Li2MoOF5 (space group Cm); r²SCAN+U; average QTAIM atomic volume of Li: 2.9 Å³; average QTAIM atomic volume of Mo: 9.4 Å³; average QTAIM atomic volume of O: 13.8 Å³; average QTAIM atomic volume of F: 13.2 Å³
HfZr3S8 (space group R-3m); r²SCAN+rVV10; average on-site force constant of Hf: 183 N/m; average on-site force constant of Zr: 175 N/m; average on-site force constant of S: 130 N/m
Cu2 Mg1 S2 Se2 Sn1 (space group C2, no. 5); PET-OMAD-S (machine-learned potential); isotropic shear modulus μ (Hill approximation): 20.42 GPa; E_VRH: 55.31 GPa; Voigt-Reuss-Hill Poisson ratio ν_VRH: 0.355; longitudinal acoustic velocity (polycrystalline average): 4.400 km/s; vt (polycrystal): 2.088 km/s; elastic-constant Debye temperature TD: 250.3 K
As1 Ru1 Ta1 (space group F-43m, no. 216), substitutional Ge on the As site (GeAs), at the allowed chemical potentials that minimize its formation energy; r²SCAN with HSE06 band edges; defect formation energy at mid-gap: 0.34 eV
F8 H2 Pd1 Rb1 (space group P-1, no. 2); r²SCAN; in-plane hole effective mass: 7.6 m_0; effective hole mass for density of states calculations: 7.5 m_0; effective density of states in the valence band at 300 K: 5.1e+20 cm^-3; spacing between the uppermost valence band and the next one of like spin: 0.01 eV; separation of the valence-band edges of the two spin channels: 0.16 eV
HfGe2 on 4H-SiC(0001); r²SCAN; areal energy density of the interface: 1.56 J m⁻²
La2 Nd1 O6 Rb3 (space group C2/m, no. 12); r²SCAN; mh* (12° from a): 2.6 m_0; hole effective mass along the b axis: 3.4 m_0; m* of holes at 12° from the normal to (001): 9.3 m_0
Ge6 Pt1 Y2 (space group Amm2, no. 38); r²SCAN; Y 4d contribution to N(EF) in states per eV per Y atom: 0.31; Pt 5d contribution to N(EF) in states per eV per Pt atom: 0.12; Ge 4s contribution to N(EF) in states per eV per Ge atom: 0.030; Ge 4p contribution to N(EF) in states per eV per Ge atom: 0.18
CaPt4Ga2Al (space group R-3m); r²SCAN; modulus of the gallium nuclear quadrupole coupling e²Qq/h: 45.9 MHz; frequency of the uppermost Ga NQR line: 22.9 MHz; Vzz(Al): -0.89 ×10²¹ V/m²; η of the EFG at Al: 0.00; modulus of the aluminum nuclear quadrupole coupling e²Qq/h: 3.17 MHz; frequency of the uppermost Al NQR line: 0.951 MHz
Ba3Ga2N4 (space group Pnna); r²SCAN shifted to the HSE06 gap; refractive index na at 589 nm: 2.57; RI at 589 nm (along b): 2.65; n (E ∥ c, λ = 589 nm): 2.60
Ge1 Ru1 Sm1 (space group P4/nmm, no. 129); r²SCAN; Ge 4p PDOS per atom integrated over occupied states: 2.9; normalized first moment of the occupied Ge 4p projected density of states about EF: -3.07 eV
Mg6 Ni16 Si7 (space group Fm-3m, no. 225); r²SCAN; Re εr at 633 nm wavelength: -9.5; ε″(633 nm): 16